Compound; Symmetry; Theory; Lattice specific heat C_v at 298 K (harmonic phonons, ML potential) [J/(mol K)]
CaAlSn₅; R3̄m, rhombohedral; PET-MAD, harmonic, at constant volume, on a structure that the potential relaxed and DFT didn't; 167.3